With r2SCAN+rVV10, we obtain for TeSe₂ (space group C2, monoclinic) (at a temperature of 600 K) a median phonon mean free path for heat conduction of 8.2 nm, a median group velocity vg of the heat carriers of 1.8 km/s and a median τ of heat-carrying phonons of 4.4 ps. Calculations on Ba5Nb4O15 (space group P-3m1) (at 600 K) with r²SCAN yield a median phonon mean free path for heat conduction of 9.2 nm, a median group velocity vg of the heat carriers of 2.6 km/s and a median τ of heat-carrying phonons of 3.0 ps. Calculations on LaCrIrO6 (space group P-31c) (at 300 K) with r2SCAN+U yield a median phonon mean free path for heat conduction of 16 nm, a median group velocity vg of the heat carriers of 2.5 km/s and a median τ of heat-carrying phonons of 6.9 ps. With r²SCAN, we obtain for KLuS₂ (space group R3̄m, rhombohedral) (at a temperature of 600 K) a median phonon mean free path for heat conduction of 13 nm, a median group velocity vg of the heat carriers of 2.3 km/s and a median τ of heat-carrying phonons of 5.5 ps. Calculations on BaAu₂P₄ (space group Fddd, orthorhombic) (at a temperature of 600 K) with r²SCAN yield a median phonon mean free path for heat conduction of 4.3 nm, a median group velocity vg of the heat carriers of 1.8 km/s and a median τ of heat-carrying phonons of 2.1 ps. Calculations on Mo₉Se₁₁ (space group P6₃/m, hexagonal) (at a temperature of 600 K) with r²SCAN yield a median phonon mean free path for heat conduction of 29 nm, a median group velocity vg of the heat carriers of 1.9 km/s and a median τ of heat-carrying phonons of 14 ps. Calculations on ThNiSn (space group F-43m) (at 600 K) with r²SCAN yield a median phonon mean free path for heat conduction of 13 nm, a median group velocity vg of the heat carriers of 2.5 km/s and a median τ of heat-carrying phonons of 5.4 ps. With r²SCAN, we obtain for Cu₂FeGeSe₄ (space group I4̄2m, tetragonal) (at a temperature of 300 K) a median phonon mean free path for heat conduction of 140 nm, a median group velocity vg of the heat carriers of 2.3 km/s and a median τ of heat-carrying phonons of 64 ps. With r2SCAN+U, we obtain for NiMn₂O₆ (space group P3̄1m, trigonal) (at a temperature of 600 K) a median phonon mean free path for heat conduction of 14 nm, a median group velocity vg of the heat carriers of 3.8 km/s and a median τ of heat-carrying phonons of 3.2 ps. Calculations on As₂Te₂S (space group P1̄, triclinic) (at a temperature of 600 K) with r2SCAN+rVV10 yield a median phonon mean free path for heat conduction of 8.3 nm, a median group velocity vg of the heat carriers of 1.4 km/s and a median τ of heat-carrying phonons of 5.7 ps. Calculations on SrCd₂P₂ (space group P3̄m1, trigonal) (at a temperature of 300 K) with r²SCAN yield a median phonon mean free path for heat conduction of 49 nm, a median group velocity vg of the heat carriers of 2.3 km/s and a median τ of heat-carrying phonons of 19 ps. Calculations on chalcopyrite AgInS₂ (space group I4̄2d, tetragonal) (at a temperature of 300 K) with r²SCAN yield a median phonon mean free path for heat conduction of 18 nm, a median group velocity vg of the heat carriers of 1.6 km/s and a median τ of heat-carrying phonons of 11 ps. Calculations on SrLa₂Ta₂N₆ (space group I4/mmm, tetragonal) (at a temperature of 600 K) with r²SCAN yield a median phonon mean free path for heat conduction of 4.7 nm, a median group velocity vg of the heat carriers of 2.8 km/s and a median τ of heat-carrying phonons of 2.5 ps. With r2SCAN+U, we obtain for MnCO₃ (space group P2/c, monoclinic) (at a temperature of 600 K) a median phonon mean free path for heat conduction of 5.0 nm, a median group velocity vg of the heat carriers of 3.1 km/s and a median τ of heat-carrying phonons of 1.4 ps. Calculations on Nb₃SBr₇ (space group P3m1, trigonal) (at a temperature of 600 K) with r2SCAN+rVV10 yield a median phonon mean free path for heat conduction of 27 nm, a median group velocity vg of the heat carriers of 2.2 km/s and a median τ of heat-carrying phonons of 11 ps. With r²SCAN, we obtain for Ni₁₉Ge₁₂ (space group C2, monoclinic) (at a temperature of 300 K) a median phonon mean free path for heat conduction of 6.2 nm, a median group velocity vg of the heat carriers of 2.3 km/s and a median τ of heat-carrying phonons of 2.6 ps. With r2SCAN+rVV10, we obtain for laitakarite (Bi4Se3) (space group R-3m) (at 300 K) a median phonon mean free path for heat conduction of 17 nm, a median group velocity vg of the heat carriers of 1.1 km/s and a median τ of heat-carrying phonons of 17 ps. Calculations on Ni₂Ge₃O₈ (space group C2/m, monoclinic) (at a temperature of 600 K) with r2SCAN+U yield a median phonon mean free path for heat conduction of 41 nm, a median group velocity vg of the heat carriers of 3.9 km/s and a median τ of heat-carrying phonons of 8.8 ps. Calculations on DyZnPO (space group R-3m) (at 300 K) with r²SCAN yield a median phonon mean free path for heat conduction of 55 nm, a median group velocity vg of the heat carriers of 2.5 km/s and a median τ of heat-carrying phonons of 21 ps. Calculations on ZnCo4O8 (space group C2/m) (at 600 K) with r2SCAN+U yield a median phonon mean free path for heat conduction of 3.9 nm, a median group velocity vg of the heat carriers of 4.0 km/s and a median τ of heat-carrying phonons of 1.1 ps. Calculations on AuCd-type MoPt (at a temperature of 600 K) with r²SCAN yield a median phonon mean free path for heat conduction of 12 nm, a median group velocity vg of the heat carriers of 2.2 km/s and a median τ of heat-carrying phonons of 5.8 ps. Calculations on Pb₂SnO₄ (space group P4₂/mbc, tetragonal) (at a temperature of 600 K) with r²SCAN yield a median phonon mean free path for heat conduction of 22 nm, a median group velocity vg of the heat carriers of 1.8 km/s and a median τ of heat-carrying phonons of 12 ps. Calculations on Gd3GaO6 (space group Cmc21) (at 600 K) with r²SCAN yield a median phonon mean free path for heat conduction of 28 nm, a median group velocity vg of the heat carriers of 2.6 km/s and a median τ of heat-carrying phonons of 8.7 ps. Calculations on CoPtIrO₆ (space group P3̄1c, trigonal) (at a temperature of 300 K) with r2SCAN+U yield a median phonon mean free path for heat conduction of 31 nm, a median group velocity vg of the heat carriers of 2.5 km/s and a median τ of heat-carrying phonons of 12 ps.